Calculated properties

Calculations on manganese selenate (MnSeO4) [Cmcm] with r2SCAN+U yield a me*[100] of 0.39 m_e, a b-axis electron effective mass of 0.54 m_e and an electron mass parallel to the c-axis of 0.61 m_e.